Simulation summary

## Tl2CdPuSe4 (P2/m)
r²SCAN+rVV10 results
computed minimum vertical gap between the valence and conduction bands: 0.36 eV

## C10H13N2O7Re (P-1)
HSE06 results
computed minimum vertical gap between the valence and conduction bands: 4.83 eV
computed band gap with SOC: 4.69 eV
computed lowest direct energy gap with spin–orbit effects: 4.71 eV

## RbMgAlF6 (Imma)
r²SCAN+rVV10 results
computed minimum vertical gap between the valence and conduction bands: 7.73 eV

## La7Cu8RhO16 (P-1)
r²SCANh results
computed minimum vertical gap between the valence and conduction bands: 2.88 eV
crystal density: 5.60 g cm⁻³
energy relative to competing phases: 50 meV atom⁻¹